formula	symmetry	case	theory	lowest barrier to long-range interstitial Cu migration with the HSE06 hybrid functional [eV]
BiClO₃Ti	Pnma, no. 62	ion: Cu, by: interstitial, directions: 1	HSE06 (on a learned potential's structures, which DFT didn't relax again where its forces were small, with any size correction from that potential's own relaxations, and in HSE06's lattice)	0.689